formula  space group  functional  result
D03 LaMg3(100)/monoclinic La2Si2O7(011)  -  r²SCAN+rVV10  shortest distance across 2.01 Å; interface dipole 2.59 eV
Pb4(BO3)2(SO4)  P2_1/c  r²SCAN+D4  formation energy -1.84 eV per atom